First-principles data

Crystal; Symmetry; System; Theory; Remark; Result
CsLuFeO3; Cmcm; -; r2SCAN+U; -; "mean Bader effective charge QB of Cs 0.84 e; mean Bader effective charge QB of Lu 2.13 e; mean Bader effective charge QB of Fe 1.26 e; mean Bader effective charge QB of O -1.41 e"
CaSc2Ru; P4/mmm; -; r2SCAN; -; heat of formation -0.32 eV per atom
rhombohedral Co3Fe5; R32; -; r2SCAN; -; "crystal density 8.181 g/cm3; average nearest-neighbor distance ⟨dNN⟩ 2.325 Å; unit-cell parameter a 6.396 Å; lattice parameter c 7.839 Å; ⟨dNN⟩ (Co site, 14-fold coordination) 2.631 Å"
orthorhombic GaHfTa; Ima2; -; r2SCAN; -; "electron occupation of the 5d subshell per hafnium atom 3.0; occupied Hf 5d band center relative to the Fermi level -1.77 eV; electron occupation of the 5d subshell per tantalum atom 3.9; occupied Ta 5d band center relative to the Fermi level -1.67 eV; electron occupation of the 4s subshell per gallium atom 1.0; occupied Ga 4s band center relative to the Fermi level -7.09 eV"
Pd(111)/InTaO4(010); -; -; r2SCAN+rVV10 with HSE06 band edges; -; Ec − EF at the interface 2.39 eV
NiTcCl6; P-31m; -; HSE06; -; "maximum magnitude of the atomic-sphere moment μ(Tc) 2.12 μ_B; maximum magnitude of the atomic-sphere moment μ(Ni) 1.66 μ_B"
TaNi4Pt; F-43m; -; r2SCAN; -; magnetic moment 0.14 μ_B/atom
orthorhombic PdRhTe; Pnma; -; r2SCAN; -; "electron occupation of the 5p subshell per tellurium atom 3.9; occupied Te 5p band center relative to the Fermi level -5.05 eV"
rhombohedral Cu2Mg3; R-3; -; r2SCAN; -; "mean Bader effective charge QB of Mg 1.44 e; mean Bader effective charge QB of Cu -2.16 e"
Cd2Hg2SSe3; R3m; -; WC; doubtful: it includes the strain energy of another functional's geometry; heat of formation -0.42 eV per atom
hexagonal Ba2Ga3Zn6; P-62m; -; r2SCAN; -; resistivity–mean free path product along the worst axis 40.6 ×10⁻¹⁶ Ω m²
villiaumite (FNa); -; n-type carriers; HSE06 + SOC; -; "Seebeck coefficient at 600 K and a carrier concentration of 1e+18 cm⁻³ -510 μV K⁻¹; Seebeck coefficient at 600 K and a carrier concentration of 1e+19 cm⁻³ -314 μV K⁻¹; Seebeck coefficient at 600 K and a carrier concentration of 1e+20 cm⁻³ -136 μV K⁻¹"
FrHS2O6F2; C2/c; -; r2SCAN + SOC; -; "SOC-induced valence-band spin splitting 0.00 meV; valence-band linear Rashba/Dresselhaus spin-splitting coefficient 0.00 eV Å; spin splitting of the conduction band 0.00 meV; conduction-band spin-splitting coefficient α 0.00 eV Å"
Rh2UO6; P42/mnm; -; r2SCAN + SOC; The undoped crystal's own electrons and holes change the coefficient by 10 μV/K or more up to 10¹⁹ per cm³ at 600 K and up to 10²⁰ at 900 K, and the second set's often at heavier doping and lower temperature too. Those values hang on the gap, and on giving electrons and holes the same relaxation time. r2SCAN usually makes a gap too narrow. HSE06 gives these bands a gap of 1.96 eV; "intrinsic Saa(300 K) 635 μV K⁻¹; intrinsic Saa(600 K) 419 μV K⁻¹; intrinsic Saa(900 K) 323 μV K⁻¹; undoped c-axis Seebeck coefficient at 300 K 934 μV K⁻¹; undoped c-axis Seebeck coefficient at 600 K 513 μV K⁻¹; undoped c-axis Seebeck coefficient at 900 K 362 μV K⁻¹"
TaS; P-6m2; -; r2SCAN; -; "energy width ΔE of the transparent range above the lowest plasmon resonance 0.00 eV; spectral width of the hyperbolic region 0.00 eV; CIELAB chroma 16; CIELAB lightness 62; CIELAB a* 10; b* value -13"
monoclinic BaCuSbSe3; P21/m; -; r2SCAN+rVV10; -; effective mass of electrons 0.32 m₀